First-principles data

Crystal & Space group & Theory & Result \\
\hline
Zr & Cmcm & r2SCAN & unit cell volume 373.1 Å³; number of atoms in the cell 16 \\
Cs2Li2CdHgSe4 & C222 & HSE06 & unit-cell volume (20 atoms) 581.1 Å³; volume per atom 29.05 Å³ \\
NiCu3Ag2 & P-3m1, no. 164 & LDA & unit-cell volume 76.04 Å³; number of formula units Z 1 \\
ZrIr2Pt & P4/mmm, no. 123 & BEEF-vdW & unit cell volume (4 atoms) 64.37 Å³ \\
Mg2CaBN3 & P63/mmc, no. 194 & LAK & unit-cell volume 204.3 Å³; number of atoms in the cell 14 \\
ZrTaN2 & P4/mmm, no. 123 & r2SCAN+rVV10 & cell volume V (Z = 1) 44.84 Å³ \\
Ni5CuSb2 & R-3m, no. 166 & PET-OMat-S (machine-learned potential) & unit cell volume (hexagonal axes, Z = 3) 315.4 Å³ \\
V12GaAl3 & Pmmm, no. 47 & r2SCAN & unit-cell volume 221.6 Å³; number of formula units Z 1 \\
HfZr4S10 & R-3m & r2SCAN & cell volume V (hexagonal axes) 882.6 Å³; number of formula units Z 3; volume per atom 19.61 Å³ \\
Ti4Fe3 & P6/mmm, no. 191 & PBE & cell volume V (Z = 1) 98.14 Å³ \\
TiGeN2O & Cm, no. 8 & r2SCAN & unit cell volume (20 atoms) 284.0 Å³ \\
MgZn7O8 & P3m1 & r2SCAN & volume of the unit cell (16 atoms) 189.0 Å³; volume per atom 11.81 Å³ \\
Al3P2As & P3m1 & PET-OMat-S (machine-learned potential) & unit cell volume (6 atoms) 130.4 Å³ \\
Hf2AlN & R-3m, no. 166 & r2SCAN & cell volume V (hexagonal axes, Z = 3) 188.3 Å³; volume per atom 15.69 Å³ \\
CsBaBiO4 & I4mm & r2SCAN & unit-cell volume (14 atoms) 260.0 Å³; volume per atom 18.57 Å³ \\
AgIn & P3m1 & PET-MAD-S 1.6 (machine-learned potential) & unit cell volume (4 atoms) 84.75 Å³ \\
MnB & Cmcm & r2SCAN & unit cell volume (8 atoms) 66.72 Å³ \\
FeNbI6 & C2, no. 5 & r2SCAN+U & unit cell volume (Z = 2) 553.1 Å³; volume per atom 34.57 Å³ \\
Al3GaN4 & P63mc, no. 186 & MACE-MPA-0 (machine-learned potential) & unit-cell volume 174.9 Å³; number of atoms in the cell 16 \\
FeCo3Ge & Cmcm, no. 63 & r2SCAN & unit cell volume (20 atoms) 229.0 Å³ \\
InAsO2 & R-3m, no. 166 & HSE06 & unit cell volume (hexagonal axes, 12 atoms) 173.1 Å³; volume per atom 14.43 Å³ \\
cubic FeF3 & Pm-3m, no. 221 & r2SCAN+U & unit cell volume 57.28 Å³; number of atoms in the cell 4; volume per atom 14.32 Å³ \\
Y2O2Te & I4/mmm & PBEsol & cell volume 186.1 Å³; number of atoms in the cell 10 \\
3R-MoS2 & - & rev-vdW-DF2 & unit cell volume (hexagonal axes, 9 atoms) 160.7 Å³; volume per atom 17.85 Å³ \\